First-principles data

DFT (r2SCAN) predicts that AuPt3Sb8 (#148) has a Pt–Sb nearest-neighbor distance of 2.69 Å and an Au–Sb nearest-neighbor distance of 2.78 Å.
r²SCAN+rVV10 gives C3H5N7O7 (#7) a H–O nearest-neighbor distance of 0.99 Å, a H–N nearest-neighbor distance of 1.03 Å, a C–H nearest-neighbor distance of 1.08 Å, an O–N nearest-neighbor distance of 1.22 Å, a nearest-neighbour N–N distance of 1.28 Å and a C–N nearest-neighbor distance of 1.34 Å.
r²SCAN+U gives CuNi2IrO6 (R3) an Ir–O nearest-neighbor distance of 1.94 Å, a Cu–O nearest-neighbor distance of 1.97 Å and a Ni–O nearest-neighbor distance of 1.99 Å.
r²SCAN+rVV10 gives TlFr3Cl4 (#13) a Tl–Cl nearest-neighbor distance of 3.23 Å and a Fr–Cl nearest-neighbor distance of 3.42 Å.
r²SCAN+rVV10 gives RhN3H9Cl3 (#11) a N–H nearest-neighbor distance of 1.02 Å, a Rh–N nearest-neighbor distance of 2.05 Å and a Rh–Cl nearest-neighbor distance of 2.37 Å.
DFT (r2SCAN) predicts that MgBa5 (#65) has a Ba–Mg nearest-neighbor distance of 3.98 Å and a nearest-neighbour Ba–Ba distance of 4.02 Å.
DFT (r2SCAN) gives MgAs2 (#98) a nearest-neighbour As–As distance of 2.46 Å and a Mg–As nearest-neighbor distance of 2.67 Å.
DFT (r2SCAN) gives YCeLi2Se4 (#10) a Li–Se nearest-neighbor distance of 2.84 Å, an Y–Se nearest-neighbor distance of 2.87 Å and a Ce–Se nearest-neighbor distance of 2.95 Å.
r²SCAN+rVV10 predicts that Ca2O2Br3 (#12) has a nearest-neighbour O–O distance of 1.34 Å, a Ca–O nearest-neighbor distance of 2.32 Å and a Ca–Br nearest-neighbor distance of 2.90 Å.
DFT (r2SCAN) gives Ir12Ca2P7 (#147) an Ir–P nearest-neighbor distance of 2.29 Å and a Ca–P nearest-neighbor distance of 2.97 Å.
DFT (r2SCAN) gives EuK2F5 (#62) a Eu–F nearest-neighbor distance of 2.23 Å and a K–F nearest-neighbor distance of 2.66 Å.
r²SCAN+U gives Cu2BiYSr2O7 (#46) a Cu–O nearest-neighbor distance of 1.91 Å, a Bi–O nearest-neighbor distance of 2.16 Å, an Y–O nearest-neighbor distance of 2.38 Å and a Sr–O nearest-neighbor distance of 2.66 Å.
r²SCAN+rVV10 gives C16H13NO7Zn (#2) a H–O nearest-neighbor distance of 0.97 Å, a H–C nearest-neighbor distance of 1.08 Å, a C–O nearest-neighbor distance of 1.23 Å, a nearest-neighbour C–C distance of 1.38 Å, a N–C nearest-neighbor distance of 1.38 Å and a Zn–O nearest-neighbor distance of 1.95 Å.
DFT (r2SCAN) gives Li3NdTm2Se6 (C2/m) a Li–Se nearest-neighbor distance of 2.76 Å, a Tm–Se nearest-neighbor distance of 2.82 Å and a Nd–Se nearest-neighbor distance of 2.93 Å.
r²SCAN+U predicts that CuMn4O8 (C2/m) has a Mn–O nearest-neighbor distance of 1.87 Å and a Cu–O nearest-neighbor distance of 1.97 Å.
r²SCAN+rVV10 predicts that ScCuCaTe3 (#11) has a Cu–Te nearest-neighbor distance of 2.64 Å, a Sc–Te nearest-neighbor distance of 2.88 Å and a Ca–Te nearest-neighbor distance of 3.16 Å.
r²SCAN+U gives ZrMnTlF7 (#63) a Zr–F nearest-neighbor distance of 2.03 Å, a Mn–F nearest-neighbor distance of 2.13 Å and a Tl–F nearest-neighbor distance of 2.91 Å.
DFT (r2SCAN) predicts that Cs2NaN3H6 (#84) has a N–H nearest-neighbor distance of 1.02 Å, a Na–N nearest-neighbor distance of 2.39 Å and a Cs–N nearest-neighbor distance of 3.18 Å.
r²SCAN+rVV10 predicts that HgAg4Cl7 (#2) has a Hg–Cl nearest-neighbor distance of 2.36 Å and an Ag–Cl nearest-neighbor distance of 2.56 Å.
DFT (r2SCAN) gives TbFe2Zn20 (Fd-3m) a Fe–Zn nearest-neighbor distance of 2.46 Å, a nearest-neighbour Zn–Zn distance of 2.60 Å and a Tb–Zn nearest-neighbor distance of 3.01 Å.
DFT (r2SCAN) predicts that PaCr2RbO8 (#12) has a Cr–O nearest-neighbor distance of 1.59 Å, a Pa–O nearest-neighbor distance of 2.13 Å and a Rb–O nearest-neighbor distance of 3.07 Å.
r²SCAN+rVV10 predicts that Cs2KRhI6 (Fm-3m) has a Rh–I nearest-neighbor distance of 2.68 Å, a K–I nearest-neighbor distance of 3.26 Å and a Cs–I nearest-neighbor distance of 4.21 Å.
r²SCAN+rVV10 predicts that InPS4 (#112) has a P–S nearest-neighbor distance of 2.07 Å and an In–S nearest-neighbor distance of 2.48 Å.
r²SCAN+rVV10 predicts that La4P3 (#166) has a La–P nearest-neighbor distance of 2.91 Å.
r²SCAN+rVV10 gives Bi2Na2RbFr3 (#156) a Na–Bi nearest-neighbor distance of 3.38 Å, a Rb–Na nearest-neighbor distance of 3.88 Å, a Fr–Bi nearest-neighbor distance of 3.97 Å and a Fr–Na nearest-neighbor distance of 3.97 Å.
r²SCAN+rVV10 predicts that hungchaoite (MgB4O5(OH)4·7H2O) has a H–O nearest-neighbor distance of 0.97 Å, a B–O nearest-neighbor distance of 1.37 Å and a Mg–O nearest-neighbor distance of 2.05 Å.
r²SCAN+U gives FeMn13Si2O22 (#164) a Si–O nearest-neighbor distance of 1.62 Å, a Mn–O nearest-neighbor distance of 1.89 Å and a Fe–O nearest-neighbor distance of 2.11 Å.
DFT (r2SCAN) predicts that IrLaRa2O6 (#225) has an Ir–O nearest-neighbor distance of 1.97 Å, a La–O nearest-neighbor distance of 2.36 Å and a Ra–O nearest-neighbor distance of 3.07 Å.
r²SCAN+U gives V2BaF8 (#12) a V–F nearest-neighbor distance of 1.89 Å and a Ba–F nearest-neighbor distance of 2.79 Å.
DFT (r2SCAN) gives VHfN (#129) a V–N nearest-neighbor distance of 2.07 Å and a Hf–N nearest-neighbor distance of 2.25 Å.
DFT (r2SCAN) predicts that IrFe2W (#123) has a Fe–Ir nearest-neighbor distance of 2.62 Å and a W–Fe nearest-neighbor distance of 2.62 Å.
r²SCAN+rVV10 predicts that SnS (#83) has a Sn–S nearest-neighbor distance of 2.56 Å.